Compound, Symmetry, Functional, Result
TaOs, Pm-3m, PBE, volume of the unit cell (Z = 1) 32.40 Å³; volume per atom 16.20 Å³
InSe (indium(II) selenide), I4/mcm, PBEsol, unit cell volume (16 atoms) 421.1 Å³
HfN₃O₂PSi, P2₁/c, r2SCAN, unit cell volume (32 atoms) 343.7 Å³
CaN₂OW, Pna2₁, rev-vdW-DF2, cell volume V 242.0 Å³; number of formula units Z 4
In4P3As, P-43m, GFN1-xTB (tight binding), volume of the unit cell 215.3 Å³; number of formula units Z 1
cubic perovskite thallium manganese trichloride, -, r2SCAN+rVV10, unit cell volume (Z = 1) 122.3 Å³; volume per atom 24.46 Å³
YSc2Al2N5, I4/mmm, SevenNet-0 (machine-learned potential), volume of the conventional unit cell 225.9 Å³; number of formula units Z 2
Ba₂Cl₆CsNa, R3, BLYP, unit cell volume (hexagonal axes) 1176 Å³; number of atoms in the cell 30